Task: estimate the r2SCAN meta-GGA result for Ag6ZnGa8 in R-3, #148.
Answer: shear modulus 14.8 GPa, Young's modulus 41.6 GPa, Poisson ratio 0.41, density 7.88 g/cm³, hydrostatic bulk modulus 72.6 GPa and universal anisotropy index 0.83

Q: What does r2SCAN meta-GGA give for MgNi in Fd-3m, #227?
A: The shear modulus is 55 GPa and the Young's modulus is 134 GPa.

Q: What does r2SCAN meta-GGA give for GaAlO3 in Pna21, #33?
A: The shear modulus is 98.3 GPa, the Young's modulus is 255 GPa, the Poisson ratio is 0.30, the density is 5.04 g/cm³, the hydrostatic bulk modulus is 209 GPa and the universal anisotropy index is 0.14.

Task: estimate the r2SCAN meta-GGA result for Hf3Mn2RuO in F-43m.
Answer: shear modulus 103 GPa and Young's modulus 252 GPa

Task: estimate the r2SCAN meta-GGA result for beta-NbPd3 in Pmmn, #59.
Answer: shear modulus 85 GPa and Young's modulus 224 GPa

Q: What does r2SCAN+rVV10 give for MnTaSe4 in C2/m, #12?
A: The shear modulus is 21.6 GPa, the Young's modulus is 53.8 GPa, the Poisson ratio is 0.25, the density is 6.80 g/cm³, the hydrostatic bulk modulus is 31.0 GPa and the universal anisotropy index is 2.0.

Q: What does r2SCAN meta-GGA give for LaScSe3 in Pnma, #62?
A: The shear modulus is 32 GPa and the Young's modulus is 82 GPa.

Q: What does r2SCAN meta-GGA give for Cr2WN3 in P63/mmc, #194?
A: The shear modulus is 167.4 GPa and the Young's modulus is 416 GPa.

Experiment gives ZnV2O4 (spinel, Fd-3m) a density of 5.17 g/cm³ (X-ray density).
Task: estimate the r2SCAN+U result for ZnV2O4 in P1, #1.
Answer: shear modulus 66.6 GPa, Young's modulus 179 GPa, Poisson ratio 0.34, density 5.13 g/cm³, hydrostatic bulk modulus 190 GPa and universal anisotropy index 0.30

Q: What does r2SCAN+U give for TlMnF3 in Pm-3m?
A: The shear modulus is 29 GPa and the Young's modulus is 78 GPa.

Task: estimate the r2SCAN meta-GGA result for ZrTi3 in Pmmn, #59.
Answer: shear modulus 44.7 GPa, Young's modulus 118 GPa, Poisson ratio 0.32, density 5.17 g/cm³, hydrostatic bulk modulus 109 GPa and universal anisotropy index 0.05

Q: What does r2SCAN meta-GGA give for PrSc3(BO3)4 in C2/c?
A: The shear modulus is 52.7 GPa, the Young's modulus is 142 GPa, the Poisson ratio is 0.35, the density is 3.84 g/cm³, the hydrostatic bulk modulus is 150 GPa and the universal anisotropy index is 1.9.

Q: What does r2SCAN meta-GGA give for CuMg3Sn2S8 in Imm2, #44?
A: The shear modulus is 22.7 GPa, the Young's modulus is 61.4 GPa, the Poisson ratio is 0.35, the density is 3.60 g/cm³, the hydrostatic bulk modulus is 69.0 GPa and the universal anisotropy index is 0.47.

Task: estimate the r2SCAN meta-GGA result for Ti3BiTe in P21/m, #11.
Answer: shear modulus 36.3 GPa, Young's modulus 91.0 GPa, Poisson ratio 0.25, density 7.34 g/cm³, hydrostatic bulk modulus 54.6 GPa and universal anisotropy index 1.1

Q: What does r2SCAN meta-GGA give for Hf2BN in Cmcm?
A: The shear modulus is 148 GPa, the Young's modulus is 365 GPa, the Poisson ratio is 0.24, the density is 12.9 g/cm³, the hydrostatic bulk modulus is 231 GPa and the universal anisotropy index is 0.33.

Q: What does r2SCAN meta-GGA give for Mg3Zr2In3 in Pmmm?
A: The shear modulus is 53.8 GPa, the Young's modulus is 130 GPa, the Poisson ratio is 0.21, the density is 5.82 g/cm³, the hydrostatic bulk modulus is 75.5 GPa and the universal anisotropy index is 0.11.